Simulation summary

an optimally tuned hybrid (PBE-based) run on LiIO3 (P6_3) finished: tuned share of exact exchange at short range = 27.7 %, spread of the Wannier function that it's tuned on = 2.31 Å²